First-principles data

At the r2SCAN with spin–orbit coupling level, electrons in SiN2 in Pa-3 shows a Seebeck coefficient α for a doping density of 1e+18/cm³ at 300 K of -634 μV K⁻¹, a Seebeck coefficient α for a doping density of 1e+19/cm³ at 300 K of -436 μV K⁻¹, a Seebeck coefficient α for a doping density of 1e+20/cm³ at 300 K of -243 μV K⁻¹ and a Seebeck coefficient α for a doping density of 1e+21/cm³ at 300 K of -88 μV K⁻¹.
According to HSE06 with spin–orbit coupling, negative charge carriers (e⁻) in CuGePS in #160 has a Seebeck coefficient α for a doping density of 1e+18/cm³ at 300 K of -467 μV K⁻¹, a Seebeck coefficient α for a doping density of 1e+19/cm³ at 300 K of -274 μV K⁻¹, a Seebeck coefficient α for a doping density of 1e+20/cm³ at 300 K of -110 μV K⁻¹ and a Seebeck coefficient α for a doping density of 1e+21/cm³ at 300 K of -34 μV K⁻¹.
According to HSE06 with spin–orbit coupling, hole-type charge carriers in lithium beryllium silicate in #7 has a Seebeck coefficient α for a doping density of 1e+18/cm³ at 300 K of 670 μV K⁻¹, a Seebeck coefficient α for a doping density of 1e+19/cm³ at 300 K of 472 μV K⁻¹, a Seebeck coefficient α for a doping density of 1e+20/cm³ at 300 K of 281 μV K⁻¹ and a Seebeck coefficient α for a doping density of 1e+21/cm³ at 300 K of 133 μV K⁻¹.
At the r2SCAN with spin–orbit coupling level, negative charge carriers (e⁻) in ordered In₀.₅Al₀.₅Se in #15 (remark: The undoped crystal's own electrons and holes change the coefficient by 10 μV/K or more up to 10¹⁸ per cm³ at 600 K and up to 10¹⁹ at 900 K, and the second set's often at heavier doping and lower temperature too. Those values hang on the gap, and on giving electrons and holes the same relaxation time. r2SCAN usually makes a gap too narrow. HSE06 gives these bands a gap of 0.56 eV) shows a Seebeck coefficient α for a doping density of 1e+18/cm³ at 300 K of -336 μV K⁻¹, a Seebeck coefficient α for a doping density of 1e+19/cm³ at 300 K of -155 μV K⁻¹ and a Seebeck coefficient α for a doping density of 1e+20/cm³ at 300 K of -47 μV K⁻¹.
At the r2SCAN with spin–orbit coupling level, hole-type charge carriers in K₂Mg(NH₂)₄ in #14 (remark: The holes are so heavy that they may hop rather than move in bands, which the calculation assumes) shows a Seebeck coefficient α for a doping density of 1e+18/cm³ at 300 K of 777 μV K⁻¹, a Seebeck coefficient α for a doping density of 1e+19/cm³ at 300 K of 578 μV K⁻¹, a Seebeck coefficient α for a doping density of 1e+20/cm³ at 300 K of 380 μV K⁻¹ and a Seebeck coefficient α for a doping density of 1e+21/cm³ at 300 K of 179 μV K⁻¹.
At the r2SCAN with spin–orbit coupling level, negative charge carriers (e⁻) in tantalum tetrachloride in #12 (remark: The undoped crystal's own electrons and holes change the coefficient by 10 μV/K or more up to 10¹⁸ per cm³ at 900 K, and the second set's often at heavier doping and lower temperature too. Those values hang on the gap, and on giving electrons and holes the same relaxation time. r2SCAN usually makes a gap too narrow. HSE06 gives these bands a gap of 2.09 eV) shows a Seebeck coefficient α for a doping density of 1e+18/cm³ at 300 K of -627 μV K⁻¹, a Seebeck coefficient α for a doping density of 1e+19/cm³ at 300 K of -429 μV K⁻¹, a Seebeck coefficient α for a doping density of 1e+20/cm³ at 300 K of -237 μV K⁻¹ and a Seebeck coefficient α for a doping density of 1e+21/cm³ at 300 K of -79 μV K⁻¹.
According to HSE06 with spin–orbit coupling, hole-type charge carriers in YMoN₃ in #40 has a Seebeck coefficient α for a doping density of 1e+18/cm³ at 300 K of 656 μV K⁻¹, a Seebeck coefficient α for a doping density of 1e+19/cm³ at 300 K of 458 μV K⁻¹, a Seebeck coefficient α for a doping density of 1e+20/cm³ at 300 K of 270 μV K⁻¹ and a Seebeck coefficient α for a doping density of 1e+21/cm³ at 300 K of 116 μV K⁻¹.
According to HSE06 with spin–orbit coupling, negative charge carriers (e⁻) in lithium hexafluorophosphate in #148 has a Seebeck coefficient α for a doping density of 1e+18/cm³ at 300 K of -456 μV K⁻¹, a Seebeck coefficient α for a doping density of 1e+19/cm³ at 300 K of -262 μV K⁻¹, a Seebeck coefficient α for a doping density of 1e+20/cm³ at 300 K of -97 μV K⁻¹ and a Seebeck coefficient α for a doping density of 1e+21/cm³ at 300 K of -23 μV K⁻¹.